First-principles data

VNb2C2 (R-3m) by vdW-DF-cx -> cell volume (hexagonal axes, 15 atoms) 177.4 Å³
Ba3V2O8 (R-3m) by optB88-vdW -> cell volume (hexagonal axes) 621.3 Å³, number of atoms in the cell 39, volume per atom 15.93 Å³
Ga2InO6Sc (R3) by SevenNet-l3i5 (machine-learned potential) -> cell volume (hexagonal axes, Z = 3) 339.5 Å³
NaNbO6PbSr (F-43m) by TPSS -> cell volume 570.2 Å³, number of atoms in the cell 40
LiBiSeBr2 (Cmcm) by r2SCAN+D4 -> cell volume 513.6 Å³, number of atoms in the cell 20, volume per atom 25.68 Å³
C3Ge2S3SiZn3 (P31c) by PET-OMat-S (machine-learned potential) -> cell volume (24 atoms) 363.0 Å³
PtS (P42/mmc) by GFN1-xTB (tight binding) (remark: doubtful: it relaxed to a cell whose proportions differ from the given one's by over 8%) -> cell volume 74.50 Å³, number of atoms in the cell 4
C14 Fe2Sc (P63/mmc) by r2SCAN meta-GGA -> cell volume 175.3 Å³, number of atoms in the cell 12, volume per atom 14.61 Å³
Mn3O4F2 (C2/m) by r2SCAN+U -> cell volume (36 atoms) 369.0 Å³
CoLa3O (Pm-3m) by MACE-MPA-0 (machine-learned potential) -> cell volume (Z = 1) 122.6 Å³
AlGeRe (P4/nmm) by r2SCAN meta-GGA -> cell volume (Z = 2) 85.98 Å³
BaPdBiO6 (P312) by SevenNet-0 (machine-learned potential) -> cell volume 152.8 Å³, number of formula units Z 1